Simulation summary

Calculations on Ba2Cu3Ag (Imm2) with DFT (r2SCAN) yield a net moment per formula unit of 0.00 μB. Calculations on monoclinic Sr2Ge3O8 (C2/m) with r2SCANh yield a total spin moment per formula unit of 0.00 μB. With r2SCAN+rVV10, we obtain for Na6GaGe2 (R-3m) a total magnetic moment of 0.00 μB per formula unit. With TASK, we obtain for NiSiO3 (R-3) (remark: other calculations of this phase find no net moment) a magnetic moment of 2.0 μB per formula unit.